Calculated properties

## Cr₅Li₆Na₄F₂₄ [Fddd]
r²SCAN+U results
remark: the magnetic order is undecided
magnetization M: 0.41 μ_B/atom

## ordered Na₀.₅Li₁.₅ZnI₄ [P2₁/m]
r²SCAN+rVV10 results
magnetization M: 0.00 μ_B/atom

## PdSrBaO₃ [Imm2]
DFT (r2SCAN) results
magnetization M: 0.00 μ_B/atom

## Fe6AuGa [R-3m]
DFT (r2SCAN) results
magnetization M: 2.08 μ_B/atom

## U₉B₂N₉ [C2/m]
DFT (r2SCAN) results
magnetization M: 0.00 μ_B/atom

## ZrCo2Al5 [I4/mmm]
DFT (r2SCAN) results
magnetization M: 0.06 μ_B/atom

## In₃IrMgLa [Cmcm]
DFT (r2SCAN) results
magnetization M: 0.00 μ_B/atom

## Ag₂TcSc₂ [I4/mmm]
DFT (PBEsol) results
magnetization M: 0.00 μ_B/atom

## CdCs₃H₅ [I4/mcm]
r²SCAN+rVV10 results
magnetization M: 0.00 μ_B/atom

## Ba₂KNH₂ [P3̄m1]
r²SCAN+rVV10 results
magnetization M: 0.00 μ_B/atom

## NaMnF3 [Cmcm]
hybrid DFT (HSE06) results
magnetization M: 0.00 μ_B/atom

## Bi₂TlSr [P4/mmm]
DFT (r2SCAN) results
magnetization M: 0.00 μ_B/atom

## HfSi2C3 [R3m]
DFT (PBE) results
magnetization M: 0.00 μ_B/atom

## GaPbCl₃ [R3c]
optB86b-vdW results
magnetization M: 0.00 μ_B/atom

## Ba₂MgB₂O₆ [R3̄m]
DFT (PBE) results
magnetization M: 0.00 μ_B/atom

## TiCl₃ [Immm]
r²SCAN+rVV10 results
magnetization M: 0.00 μ_B/atom

## NiP₂ [Pnma]
DFT (r2SCAN) results
magnetization M: 0.00 μ_B/atom

## GaMgOBr₂F [P1̄]
r²SCAN+rVV10 results
magnetization M: 0.00 μ_B/atom

## TiIrCoAl [P4mm]
LDA (VWN) results
remark: doubtful
magnetization M: 0.00 μ_B/atom

## SnLi₂N₂ [P3̄m1]
DFT (PBE) results
magnetization M: 0.00 μ_B/atom

## Ag₂TmAsS₄ [Cm]
r²SCAN+rVV10 results
remark: 4f moments left out
magnetization M: 0.00 μ_B/atom

## InOF [Fddd]
DFT (r2SCAN) results
magnetization M: 0.00 μ_B/atom

## Re2Ni2OsIr [P21/m]
DFT (r2SCAN) results
magnetization M: 0.00 μ_B/atom

## BiLaBa₂O₆ [Fm3̄m]
hybrid DFT (HSE06) results
magnetization M: 0.00 μ_B/atom